We ran r²SCAN+rVV10 on AgCu3TiSe4 (space group P-43m) and found that its magnetic moment is 0.00 μB/formula unit.
When kesterite Cu2ZnSiTe4 is calculated with r²SCAN+rVV10, the total magnetic moment is 0.00 μB per formula unit.